DFT results

We ran r2SCAN+U on Ca$_2$TaWO$_6$ (space group P2$_1$/m, #11) and found that its net spin moment is 0.00 μ_B/atom.

When SbS$_2$ (space group P2$_1$, #4) is calculated with r2SCAN+rVV10, the elastic tensor component C$_{11}$ is 42.2 GPa, the elastic tensor component C$_{12}$ is 8.5 GPa, the elastic tensor component C$_{13}$ is 7.6 GPa, the elastic tensor component C$_{22}$ is 50.4 GPa, the elastic tensor component C$_{23}$ is 8.7 GPa and the elastic tensor component C$_{33}$ is 36.9 GPa.

When C$_4$H$_{10}$N$_{10}$O$_8$P$_2$Zn$_3$ (space group C2/c, #15) is calculated with r2SCAN+rVV10, the density of states effective mass for electrons is 0.81 mₑ, the N$_c$ at 300 K is 1.8e+19 cm^-3, the E$_{CB2}$ − E$_{CB1}$ is 0.22 eV, the hole effective mass m$_p$* is 5.9 mₑ, the hole DOS effective mass is 4.8 mₑ and the N$_v$ at 300 K is 2.6e+20 cm^-3.

We ran optB88-vdW on a 2D sheet of WSTe (space group P6$_3$mc, #186) (1 layer) and found that its cleavage energy E$_{cl}$ is 0.50 J/m2.

When CsCd5Cl11 (space group C2/m) is calculated with r2SCAN+rVV10, the density of states effective mass for electrons is 0.44 mₑ, the N$_c$ at 300 K is 7.2e+18 cm^-3, the E$_{CB2}$ − E$_{CB1}$ is 1.15 eV, the hole effective mass m$_p$* is 1.7 mₑ, the hole DOS effective mass is 3.8 mₑ and the N$_v$ at 300 K is 1.9e+20 cm^-3.

We ran PBEsol on La$_2$Ni$_4$ZnGa$_3$ (space group P-4m2, #115) and found that its volume is 16.9 Å3/atom.

We ran r2SCAN+U on CrVO4-type TiPO$_4$ and found that its principal component of the electric field gradient at the titanium site is -4.54 ×10²¹ V/m², its η$_Q$(Ti) is 0.54, its magnitude of C$_Q$(Ti) is 27.1 MHz, its highest NQR transition frequency for Ti is 5.63 MHz, its principal component of the electric field gradient at the phosphorus site is 0.60 ×10²¹ V/m² and its η$_Q$(P) is 0.97.

We ran r²SCAN on MgPt$_5$P (101) (space group P4/mmm, #123) (top layer half a plane of Pt, then Pt and Pt) and found that its vacuum work function is 4.92 eV.